First-principles data

- Rh2B3 (space group P6_3/mmc): PET-OMat-S (machine-learned potential) elastic modulus C44 110.7 GPa, νH 0.361, aggregate compressional wave velocity VP 6.614 km s⁻¹, polycrystalline shear wave velocity 3.085 km s⁻¹, Debye temperature from elastic wave velocities 484.4 K
- SmRhIn2 (space group Cmcm): DFT (r2SCAN) average interband contribution to Im(ε) in the 800–2500 nm range 29
- palladium disulfide/ZrSSe vdW heterojunction: r²SCAN+rVV10 interlayer binding energy 15.1 meV/Å², vdW gap width 3.21 angstrom, dipole-induced potential step at the interface -0.116 eV
- tetragonal CsAuI3 perovskite (space group I4/mmm), on the r2SCAN+rVV10 structure: r²SCAN+rVV10 with independent particles and HSE06's gap, where absorption reaches 1 per μm computed optical (excitonic) gap 0.80 eV [experimental value: band gap 1.31 eV]
- CsH2N (space group P2_1/m): evGW0@r²SCAN computed smallest valence-to-conduction band gap at the same k-point 4.605 eV
- Ga5NPAs3 (space group Imm2): DFT (r2SCAN) electron effective mass m* 0.06 m_e
- Ti6CN2 (space group P42/mnm): DFT (r2SCAN) 3d-projected local density of states at the Fermi level per eV per titanium atom 0.65, 2p-projected local density of states at the Fermi level per eV per carbon atom 0.051, 2p-projected local density of states at the Fermi level per eV per nitrogen atom 0.042
- Fm-3m PtIn2(111) on P63mc BeO(10-10): r²SCAN+rVV10 (remark: this method failed a lab check: work of separation) work of separation 0.556 J/m²
- C16H10AuN6NaS6 (space group P2_1/c): r²SCAN+rVV10 Pugh ratio (K/G) 2.87, speed of longitudinal sound waves 3.07 km s⁻¹, shear-wave speed cs 1.50 km s⁻¹, Debye-averaged speed of sound 1.68 km s⁻¹, Debye temperature 212 K, minimum lattice thermal conductivity 0.60 W/mK
- SrCa5O6 (space group C2/m), -1.5% biaxial strain in the (001) plane: DFT (PBEsol) (remark: without LO-TO splitting) top zone-centre optical mode 482 cm⁻¹
- Eu7H12Cl2 (space group P-6): r²SCAN shifted to the HSE06 gap computed absorption edge offset above Eg 0.00 eV, direct optical absorption onset E_onset at 10 μm⁻¹ 2.48 eV, absorption coefficient at 589 nm from direct transitions 0.00 per μm, ideal solar cell efficiency for a 0.5 μm thick absorber with direct absorption only 15.7 %
- NiAl2O4 (space group Imma): r²SCAN+U and HSE06 ε∞ 3.36, ε_ionic 5.12, index of refraction (n) 1.83, birefringence 0.008, below-gap reflectance 0.086, electronic contribution to the polarizability 6.84 Å³ per formula unit [experimental value: NiAl2O4 (Fd-3m): refractive index 1.875 (at 589 nm)]
- K3Sm2HoO6 (space group C2/m): DFT (r2SCAN) n(O 2p) per atom summed over filled states 5.0, normalized first moment of the occupied O 2p projected density of states about the VBM -1.00 eV
- Mg3Rh2Si (space group Fd-3m): DFT (r2SCAN) E_f -0.61 eV per atom
- AuIn2Sn2Sb (space group P2/m), 1 + 1 superlattice: PET-OMat-S (machine-learned potential) bulk modulus B 42 GPa
- Y4HfRu (space group P4/mmm): DFT (PBEsol) lowest zone-center optical phonon frequency (negative if imaginary) 33.85 cm⁻¹
- Mg2Pt5ZnB2 (space group P4/mbm): DFT (r2SCAN) EFG asymmetry (B) 0.43, modulus of the boron nuclear quadrupole coupling e²Qq/h 0.576 MHz, highest nuclear quadrupole resonance frequency of boron 0.297 MHz
- RbAg2BrCl2 (space group P2_1/m): r²SCAN+rVV10 shifted to the HSE06 gap direct optical absorption onset E_onset at 1 μm⁻¹ 3.24 eV, computed absorption edge offset above Eg 0.05 eV, direct optical absorption onset E_onset at 10 μm⁻¹ 4.14 eV, absorption coefficient at 589 nm from direct transitions 0.00 per μm, ideal solar cell efficiency for a 0.5 μm thick absorber with direct absorption only 2.5 %
- CaPtCd (space group Pnma): DFT (r2SCAN) density of electronic states at εF 0.34 per eV per atom
- Y3Al11 (space group Immm): DFT (r2SCAN) bare plasma frequency ωpl 4.00 eV, Fermi velocity vF (rms) 6.47 ×10⁵ m/s, ρ·λ 21.6 ×10⁻¹⁶ Ω m², minimum unscreened plasma frequency 3.74 eV, highest plasma frequency ωp in any direction 4.28 eV, resistivity–mean free path product along the best axis 18.6 ×10⁻¹⁶ Ω m²
- NbOBrI2 (space group C2), substitutional Sn impurity at the Nb site, 16.7% Sn: BEEF-vdW (remark: doubtful) total magnetic moment per cell 0.195 Bohr magnetons, highest spin magnetic moment among all atomic sites 0.024 Bohr magnetons
- Hg5Se4Te (space group R3m), -3% biaxial strain in the (0001) plane: SOGGA11 cell volume per atom 32.4 Å^3/atom
- ordered Ga0.5Al0.5BO3 (space group R-3), (01-12) face, terminated by a half layer of B2O2, with 2 O beneath: DFT (r2SCAN) computed Eg,surf 4.39 eV
- Fe2PtNiN (space group P4/mmm), at 15 GPa: DFT (PBEsol) a 3.725 angstrom, c-axis lattice parameter 3.721 angstrom, ρ_calc 12.21 g/cc, average nearest-neighbour interatomic distance 2.016 angstrom, minimum first-shell distance around N 1.860 angstrom, d_max from N to its first coordination shell 1.862 angstrom